DFT results

1. SrPdRuGe$_2$ in I$\bar{4}$m2: HISS volume of the conventional unit cell (10 atoms) 190.1 Å³
2. BaFeO2F in P3121: HSE06 volume of the conventional unit cell 199.8 Å³, number of formula units Z 3
3. Nb$_4$VC$_2$N$_3$ in P$\bar{6}$m2: r2SCAN+SOC volume of the conventional unit cell (10 atoms) 106.8 Å³, volume per atom 10.68 Å³
4. Cu$_4$Ag in C2/m: EAM (force field) volume of the conventional unit cell 133.5 Å³, number of formula units Z 2, volume per atom 13.35 Å³
5. Ga$_2$Al$_4$P$_2$Sb$_3$As in P1: PBEsol volume of the conventional unit cell (12 atoms) 296.7 Å³, volume per atom 24.72 Å³
6. Ti2RhC in R-3m: r2SCAN volume of the conventional unit cell (hexagonal axes, Z = 3) 152.0 Å³, volume per atom 12.67 Å³
7. triclinic Ag₅SbPON in P1: r2SCAN+rVV10 volume of the conventional unit cell (72 atoms) 1216 Å³
8. WNi$_4$ in R$\bar{3}$m: EAM (force field) volume of the conventional unit cell (hexagonal axes, Z = 3) 185.7 Å³
9. MgIrRuNiC in Pmmm: LDA volume of the conventional unit cell (Z = 1) 60.45 Å³
10. ScTiAl$_6$ in P4/mmm: r2SCAN volume of the conventional unit cell (8 atoms) 130.0 Å³, volume per atom 16.25 Å³
11. PbSn$_3$SeS$_3$ in Amm2: SOGGA11 volume of the conventional unit cell 390.1 Å³, number of atoms in the cell 16
12. Bi$_2$Te$_3$·4H$_2$O in Cm: optB86b-vdW volume of the conventional unit cell (34 atoms) 589.2 Å³
13. K$_2$PtP$_2$ in Cmcm: PBE volume of the conventional unit cell 546.4 Å³, number of formula units Z 4
14. SnSi$_3$ in P3m1: PET-OMAD-S (machine-learned potential) volume of the conventional unit cell (4 atoms) 92.99 Å³
15. CaRh$_2$P$_2$ in I4/mmm: r2SCAN volume of the conventional unit cell 155.6 Å³, number of formula units Z 2, volume per atom 15.56 Å³
16. MgSc$_2$Ga in Fm$\bar{3}$m: TPSS volume of the conventional unit cell 319.8 Å³, number of formula units Z 4, volume per atom 19.99 Å³
17. In3S4 in Fd-3m: r2SCAN volume of the conventional unit cell 1349 Å³, number of formula units Z 8
18. La$_{15}$Ni$_9$O$_{32}$ in P1: r2SCAN+U volume of the conventional unit cell 757.1 Å³, number of formula units Z 1
19. oxide argyrodite Li$_6$PO$_5$Br: r2SCAN volume of the conventional unit cell (Z = 4) 563.1 Å³
20. In2Ga5As6Sb in R3m: r2SCANh volume of the conventional unit cell (hexagonal axes) 1051 Å³, number of atoms in the cell 42, volume per atom 25.02 Å³
21. Y$_3$InS$_6$ in R3: r2SCAN+rVV10+SOC volume of the conventional unit cell (hexagonal axes, Z = 3) 731.6 Å³
22. Tl$_2$MnF$_4$ in I4/mmm: r2SCAN+U volume of the conventional unit cell 245.8 Å³, number of formula units Z 2
23. A15 V3Ir in Pm-3n: PBE0 volume of the conventional unit cell (8 atoms) 105.8 Å³
24. trigonal antimony(III) iodide: PET-OMat-S+D3(BJ) (machine-learned potential) volume of the conventional unit cell (hexagonal axes, 24 atoms) 968.5 Å³
25. Ba$_2$InSbTe$_5$ in Pnma: r2SCAN+rVV10 volume of the conventional unit cell 1302 Å³, number of formula units Z 4, volume per atom 36.16 Å³
26. AlSiCN in Pmc2$_1$: r2SCAN volume of the conventional unit cell (Z = 8) 332.2 Å³
27. monoclinic ZnB₁₂O₁₄(OH)₁₀ in P2₁/c, No. 14: PBE+D3 volume of the conventional unit cell (Z = 2) 845.1 Å³
28. Sn$_3$S$_2$Se in C2/c: PET-OMAD-S (machine-learned potential) volume of the conventional unit cell (Z = 4) 587.9 Å³
29. MgSc$_2$N in P6$_3$/mmc: r2SCAN volume of the conventional unit cell (Z = 2) 142.8 Å³
30. Au3Sc3S3Te2Se in Cm: PET-OMAD-S (machine-learned potential) volume of the conventional unit cell 545.3 Å³, number of formula units Z 2
31. Sc$_2$Pt$_4$ZnCd in Cmmm: PBEsol (remark: doubtful: it relaxed to a cell whose proportions differ from the given one's by over 8%) volume of the conventional unit cell (16 atoms) 255.7 Å³, volume per atom 15.98 Å³
32. NaIF$_6$ in R$\bar{3}$m: PET-MAD-S 1.6 (machine-learned potential) volume of the conventional unit cell (hexagonal axes) 404.4 Å³, number of atoms in the cell 24